Computed values

r2SCAN meta-GGA run on cesium rubidium calcium fluoride (Cs3RbCa2F9) (P-3m1) finished: NN Ca–F separation = 2.22 Å, NN Rb–F separation = 2.62 Å, NN Cs–F separation = 3.30 Å
r2SCAN meta-GGA run on calcium silver zinc fluoride (CaAgZn2F8) (I-4m2) finished: NN Zn–F separation = 1.88 Å, NN Ag–F separation = 2.20 Å, NN Ca–F separation = 2.20 Å
r2SCAN meta-GGA run on silver ruthenium fluoride (Ag2RuF6) (P42/mnm) finished: NN Ru–F separation = 1.89 Å, NN Ag–F separation = 2.35 Å
r²SCAN+rVV10 run on sodium silver ruthenium bromide (NaAgRuBr6) (P-31c) finished: NN Ru–Br separation = 2.50 Å, NN Ag–Br separation = 2.83 Å, NN Na–Br separation = 2.84 Å
r2SCAN meta-GGA run on titanium tantalum niobium boride (Ti2TaNb2B6) (Cmmm) finished: minimum B–B interatomic distance = 1.81 Å, NN Ti–B separation = 2.33 Å, NN Nb–B separation = 2.39 Å, NN Ta–B separation = 2.43 Å
r2SCAN meta-GGA run on Er2Fe17C3 (R-3m) finished: NN Fe–C separation = 1.88 Å, minimum Fe–Fe interatomic distance = 2.42 Å, NN Er–C separation = 2.50 Å
r²SCAN+rVV10 run on Sb3TeS6 (P21/m) finished: NN Te–S separation = 2.42 Å, NN Sb–S separation = 2.45 Å
r²SCAN+rVV10 run on ordered RbI0.25Br0.75 (Cmmm) finished: NN Rb–Br separation = 3.40 Å, NN Rb–I separation = 3.56 Å
r2SCAN meta-GGA run on CaNi4In intermetallic (F-43m) finished: minimum Ni–Ni interatomic distance = 2.45 Å, NN Ni–In separation = 2.89 Å, NN Ca–Ni separation = 2.90 Å
r²SCAN+rVV10 run on potassium erbium telluride (KErTe2) (R-3m) finished: NN Er–Te separation = 3.06 Å, NN K–Te separation = 3.47 Å
r2SCAN meta-GGA run on Zn4Al5 (I4/mmm) finished: minimum Zn–Zn interatomic distance = 2.73 Å, NN Zn–Al separation = 2.77 Å
r2SCAN meta-GGA run on strontium platinum germanide (SrPtGe) (P-6m2) finished: NN Pt–Ge separation = 2.46 Å, NN Sr–Pt separation = 3.37 Å
r²SCAN+rVV10 run on C14H8CuN8 (Cc) finished: NN C–H separation = 1.08 Å, NN C–N separation = 1.17 Å, NN Cu–N separation = 1.95 Å
r2SCAN meta-GGA run on La2Co2Al intermetallic (Cmmm) finished: minimum Co–Co interatomic distance = 2.26 Å, NN Co–Al separation = 2.82 Å, NN La–Co separation = 3.07 Å
r2SCAN meta-GGA run on ZrRuZn11 intermetallic (C2/m) finished: minimum Zn–Zn interatomic distance = 2.51 Å, NN Ru–Zn separation = 2.54 Å, NN Zr–Zn separation = 3.03 Å
r2SCAN meta-GGA run on Hf2IrPt5 intermetallic (Pbam) finished: NN Hf–Ir separation = 2.79 Å, NN Hf–Pt separation = 2.79 Å, minimum Pt–Pt interatomic distance = 2.81 Å